DFT results

DD-RSH-CAM run on LuAsO4 (lutetium orthoarsenate) in P2_1/c finished: calculated min. direct gap = 5.624 eV
r2SCAN+rVV10 run on CsOH·3H2O in P2_1/c, neutral point defect V(O) finished: change in net magnetic moment per vacancy = 0.00 Bohr magnetons
r2SCAN run on Ce3Cm5N8 in R-3m finished: M_tot = 0.00 μB per formula unit
r2SCAN+U run on RuCoBi2O8 in Cmmm, at a temperature of 600 K finished: κph = 5.6 W m⁻¹ K⁻¹, isotopically pure lattice thermal conductivity = 5.6 W m⁻¹ K⁻¹, lattice thermal conductivity at a grain size of 100 nm = 4.2 W m⁻¹ K⁻¹, thermal diffusivity due to phonons = 1.8 mm²/s, volumetric heat capacity at constant volume = 3.16 MJ/(m³ K), Cv-weighted anharmonic phonon linewidth as % of frequency = 4.1
r2SCAN run on Ga4Pt3IrLa2 in P-4m2 finished: elastic stiffness C11 = 172 GPa, elastic stiffness C12 = 116 GPa, elastic stiffness C13 = 115 GPa, elastic stiffness C33 = 171 GPa, elastic stiffness C44 = 47.5 GPa, elastic stiffness C66 = 32.8 GPa
r2SCAN with HSE06 band edges run on ZnSiAsP in I2_12_12_1, point defect Li(Zn), at the allowed chemical potentials that minimize its formation energy finished: formation energy (EF = Eg/2) = 0.33 eV
r2SCAN run on AlPtSr2 in Amm2 finished: ε′(633 nm) = -5.2, ε″(633 nm) = 9.2
PBEsol run on Au2ZnSiSe4 in Pmn21, -2% uniaxial strain along [001] finished: atomic volume = 23.0 Å³/atom
r2SCAN+U run on ThCu3Cs2F12 in C2 finished: maximum spin moment within an atomic sphere = 0.81 Bohr magnetons
r2SCAN+rVV10 and r2SCAN run on BeCd3Se4 in P-43m finished: electron–LO-phonon coupling constant αe = 0.454, binding energy of the electron polaron = 13 meV, m*_pol (electron) = 0.15 m_0, Fröhlich coupling constant α for holes = 1.48, polaron binding energy Ep (holes) = 43 meV, average LO phonon energy = 29 meV
r2SCAN run on Pd3TaTi2 in Cmmm finished: formation energy = -0.43 eV/atom
r2SCAN + spin-orbit coupling run on GaAl2N3 in Cm, holes finished: 900 K Seebeck coefficient when doped to 1e+18 carriers per cubic centimeter = 803 μV/K, 900 K Seebeck coefficient when doped to 1e+19 carriers per cubic centimeter = 605 μV/K, 900 K Seebeck coefficient when doped to 1e+20 carriers per cubic centimeter = 407 μV/K, 900 K Seebeck coefficient when doped to 1e+21 carriers per cubic centimeter = 214 μV/K
r2SCAN run on NiB in Cmcm, O substituting for B, 12.5% O finished: lattice parameter a = 3.114 Å, unit-cell parameter b = 7.477 Å, unit cell dimension c = 2.847 Å, average of the 2 shortest interatomic distances from the doping site = 1.454 Å, change in average atomic volume = 4.723 %
r2SCAN+rVV10 run on trigonal Ag2F (10-10) grown on cubic ZrOS (100) finished: shortest interatomic distance across the interface = 2.05 Å, interfacial dipole shift = -0.43 eV
r2SCAN run on MnLa2N4 in Pnma finished: average net Bader charge per La atom = 1.96 e, average net Bader charge per Mn atom = 1.54 e, average net Bader charge per N atom = -1.36 e
r2SCAN run on BaSrInSn in Amm2 finished: ε′(633 nm) = 7.1, ε″(633 nm) = 16